DFT results

* thallium(III) sulfide in Cmc2₁, orthorhombic: r2SCAN+rVV10 shifted to the HSE06 gap index of refraction for a-polarized light (589 nm) 3.51, refractive index for 589 nm light polarised parallel to the b-axis 3.19, refractive index for 589 nm light polarised parallel to the c-axis 3.20
* Cl₃HoNTb in C2/m, monoclinic: r2SCAN+rVV10 shifted to the HSE06 gap n(589 nm) at 25° from the a axis 2.01, refractive index for 589 nm light polarised parallel to the b-axis 2.07, refractive index at 589 nm at 54° to the c axis 2.08
* BiNiO₆Ta in P4₂nm, tetragonal: r2SCAN+U shifted to the HSE06 gap no(589 nm) 2.40, refractive index for 589 nm light polarised parallel to the c-axis 2.57
* C₇H₈CuIN₂O₂ in P-1, triclinic: r2SCAN+rVV10 shifted to the HSE06 gap n(589 nm) at 40° from the a axis 1.77, refractive index at 589 nm at 35° to the c axis 2.06, refractive index n at 37° from [010] (λ = 589 nm) 2.17
* Ca₂K₃O₆Sb in C2/m, monoclinic: r2SCAN shifted to the HSE06 gap index of refraction at 589 nm for light polarized perpendicular to the ab-plane 1.76, index of refraction for a-polarized light (589 nm) 1.79, refractive index for 589 nm light polarised parallel to the b-axis 1.79
* LiLa4NiO8 in Cmmm: r2SCAN+U shifted to the HSE06 gap index of refraction for a-polarized light (589 nm) 2.18, refractive index for 589 nm light polarised parallel to the b-axis 2.19, refractive index for 589 nm light polarised parallel to the c-axis 2.18
* GeS₆Si₂ in C2/c, monoclinic: r2SCAN shifted to the HSE06 gap index of refraction at 589 nm for light polarized perpendicular to the ab-plane 2.36, refractive index for 589 nm light polarised parallel to the b-axis 2.41, index of refraction for a-polarized light (589 nm) 2.47
* PdC₁₀N₂H₁₀I₂ in C2/m, monoclinic: r2SCAN+rVV10 shifted to the HSE06 gap n(589 nm) at 37° from the a axis 1.93, refractive index for 589 nm light polarised parallel to the b-axis 2.05, refractive index at 589 nm at 41° to the c axis 2.24
* BrCs₂I₅U in Cm, monoclinic: r2SCAN+U shifted to the HSE06 gap refractive index at 589 nm normal to the bc plane 1.95, refractive index for 589 nm light polarised parallel to the c-axis 1.97, refractive index for 589 nm light polarised parallel to the b-axis 1.97
* O₆Ta₂V in P4₂/mnm, tetragonal: r2SCAN+U shifted to the HSE06 gap no(589 nm) 2.63, refractive index for 589 nm light polarised parallel to the c-axis 3.17
* C₂H₅N₁₁O₂ in P-1, triclinic: r2SCAN+rVV10 shifted to the HSE06 gap n(589 nm) at 51° from the a axis 1.57, refractive index at 589 nm at 22° to the c axis 1.77, n(589 nm) at 41° from the a axis 1.91
* BiO₇Y₃ in Cmcm, orthorhombic: r2SCAN shifted to the HSE06 gap index of refraction for a-polarized light (589 nm) 2.14, refractive index for 589 nm light polarised parallel to the b-axis 2.12, refractive index for 589 nm light polarised parallel to the c-axis 2.07